Computed values

[HSE06 hybrid DFT] Ba2SrHf2O7 (I4/mmm), neutral Ba vacancy, 24-atom cell: calculated widest gap near the Fermi level = 4.630 eV, calculated gap between filled and empty levels = 0.000 eV, net spin moment of the cell = 2 μB, largest spin moment on one atom = 0.500 μB
[the study of doping limits (r²SCAN+rVV10, against HSE06's band edges)] PbZn31Te32 (P-43m, No. 215): p-type doping limit above the valence-band top = -0.67 eV, n-type doping limit below the conduction-band bottom = 1.13 eV
[r²SCAN+rVV10 with HSE06 band edges] P-4m2 AlGaAs2(112) [zincblende (110)] on I-42d CuGaSe2(110), fit 2: valence offset (film less substrate) = 0.134 eV, conduction offset (film less substrate) = 0.521 eV
[r2SCAN meta-GGA] ordered Zr0.8Ti0.2Fe (P4/mmm, No. 123): plasma frequency = 5.15 eV, rms Fermi velocity = 4.43 ×10⁵ m/s, resistivity times mean free path = 9.14 ×10⁻¹⁶ Ω m², lowest plasma frequency = 4.40 eV, highest plasma frequency = 5.49 eV, resistivity times mean free path along best axis = 7.95 ×10⁻¹⁶ Ω m²
[HSE06 hybrid DFT] V5Mo4 (P-3m1, No. 164): energy of formation = -0.13 eV/atom
[r²SCAN+rVV10] TlIrO3 (R-3, No. 148): volume = 15.4 Å³/atom
[r2SCAN meta-GGA] Sr2PtSn6 (Amm2): nearest neighbours (Pt–Sn) = 2.63 Å, nearest neighbours (Sn–Sn) = 2.84 Å, nearest neighbours (Sr–Sn) = 3.44 Å
[r²SCAN shifted to the HSE06 gap] Al2Ge2O7 (C2/c, No. 15): refractive index at long wavelengths = 1.68, electronic permittivity = 2.83, refractive index at 589 nm = 1.70, birefringence at long wavelengths = 0.017, birefringence at 589 nm = 0.018, Abbe number = 62
[r2SCAN meta-GGA] Ag3Bi4S8 (C2/m, No. 12): unscreened plasma energy of free electrons = 2.21 eV, least unscreened plasma energy over polarisations = 1.93 eV, lowest plasmon = 17.40 eV, sunlight absorbed by an opaque piece = 58 %, daylight through a 10 nm film = 28 %, width of hyperbolic range = 0.00 eV
[r²SCAN with HSE06 band edges] antifluorite Na2S (Fm-3m, No. 225), oxygen at the sulfur position: emission width at 300 K (electron capture at charge +1) = 0.53 eV
[r2SCAN meta-GGA] Ti4MnGa3 (Pmm2): mean spins with what they induce (Mn) = 1.77 μB
[HISS] Ni8Mg (I4/mmm, No. 139), in the Ni8Al lattice: calculated band gap = 0.00 eV